When LiAg [P4/mmm, no. 123] is calculated with DFT (PBE), the conventional cell volume is 32.14 Å³ and the number of formula units Z is 1.

We ran DFT (PBEsol) on Sr2VS4 [I4/mmm, no. 139] and found that its unit cell volume (Z = 2) is 304.6 Å³ and its volume per atom is 21.76 Å³.

We ran r2SCAN meta-GGA on Zr2FeSi [Amm2, no. 38] and found that its conventional cell volume (8 atoms) is 142.2 Å³.

We ran r2SCAN meta-GGA on ZnAl2SiN4 [P21, no. 4] and found that its unit cell volume is 330.9 Å³ and its number of atoms in the cell is 32.

We ran HSE06 hybrid DFT on Li4Mn(BO3)2 [Pnnm, no. 58] and found that its unit cell volume (Z = 2) is 241.3 Å³.

We ran rev-vdW-DF2 on Sn6Se11S [Cm, no. 8] and found that its conventional cell volume is 933.4 Å³ and its number of atoms in the cell is 36.

We ran r2SCAN meta-GGA on Cu6Al5 [Cmm2, no. 35] and found that its unit cell volume (22 atoms) is 291.3 Å³.

When rubidium hexachlorotellurate (Rb2TeCl6) [Fm-3m, no. 225] is calculated with DFT (PBEsol), the unit cell volume (36 atoms) is 1072 Å³.

When Na5TcO4F2 [Amm2, no. 38] is calculated with r2SCAN meta-GGA, the unit cell volume (24 atoms) is 338.2 Å³ and the volume per atom is 14.09 Å³.

We ran HSE06 hybrid DFT on Cs4RbKSb2 [P-6m2] and found that its cell volume V (8 atoms) is 421.5 Å³.

When GeBiSbSe4 [I-4m2] is calculated with PET-MAD-S 1.6 (machine-learned potential), the unit cell volume (Z = 2) is 377.2 Å³ and the volume per atom is 26.94 Å³.

We ran HSE06 hybrid DFT on SrCaPtLi [Cm] and found that its unit cell volume is 735.8 Å³ and its number of atoms in the cell is 24.

When LuScTi2O7 [C2/c, no. 15] is calculated with DFT (PBEsol), the unit cell volume is 595.8 Å³, the number of atoms in the cell is 44 and the volume per atom is 13.54 Å³.

We ran r2SCAN meta-GGA on Sc4C2SbS [P-6m2] and found that its unit cell volume is 133.4 Å³, its number of formula units Z is 1 and its volume per atom is 16.68 Å³.

We ran mBEEF on ScIr2Cd [Fm-3m] and found that its volume of the conventional unit cell (Z = 4) is 261.0 Å³.

We ran DFT (PBEsol) on K2NiF4-type distrontium ruthenate and found that its unit cell volume (Z = 2) is 186.2 Å³.

When CuAu3Ga3AlTe8 [P2, no. 3] is calculated with r²SCAN+rVV10, the cell volume is 455.7 Å³ and the number of atoms in the cell is 16.

We ran r²SCAN+rVV10 on Ru3Se5F2 [P21] and found that its unit cell volume (Z = 8) is 1332 Å³.

We ran r2SCAN meta-GGA on Sc2TiS5 [C2] and found that its conventional cell volume is 346.1 Å³ and its number of formula units Z is 2.

When NbVAl2 [I4/mmm, no. 139] is calculated with PET-MAD-S 1.6 (machine-learned potential), the cell volume is 123.1 Å³, the number of atoms in the cell is 8 and the volume per atom is 15.38 Å³.

We ran DFT (PBEsol) on Y2RuSi2 [P4/mbm, no. 127] and found that its unit cell volume is 186.0 Å³, its number of atoms in the cell is 10 and its volume per atom is 18.60 Å³.

We ran HSE06 hybrid DFT on BaSrCo4C4 [I422, no. 97] and found that its cell volume V is 331.7 Å³ and its number of atoms in the cell is 20.

When Mg2GeO2Se2 [Cm, no. 8] is calculated with DFT (PBEsol), the cell volume V is 559.2 Å³ and the number of atoms in the cell is 28.

We ran r²SCAN+D3(BJ) on Hf4N3 [I4/mmm, no. 139] and found that its unit-cell volume (14 atoms) is 183.5 Å³.